r²SCAN run on Sr7Ag2Au2 in Imm2 (remark: metallic, and in good metals electrons carry most of the heat) finished: B/G ratio = 2.42, P-wave velocity VP = 2.73 km/s, shear-wave speed cs = 1.41 km/s, Debye sound velocity vD = 1.58 km/s, θ_Debye = 142 K, theoretical minimum κL = 0.28 W/(m K)
r²SCAN run on La₂Ir₂Ga₃ in C2/m (remark: metallic, and in good metals electrons carry most of the heat) finished: B/G ratio = 2.99, P-wave velocity VP = 3.94 km/s, shear-wave speed cs = 1.89 km/s, Debye sound velocity vD = 2.13 km/s, θ_Debye = 231 K, theoretical minimum κL = 0.57 W/(m K)